Computed values

Formula & Space group & Theory & Result \\
\hline
BaGaH4I & C2/m & r2SCAN + spin-orbit coupling & SOC-induced valence-band spin splitting 0.00 meV; spin-splitting parameter α of the valence band 0.00 eV Å; conduction-band spin splitting 0.00 meV; spin-splitting parameter α of the conduction band 0.00 eV Å \\
TiMo3 & Fm-3m & r2SCAN+SOC & atomic volume 15.6 Å³ per atom \\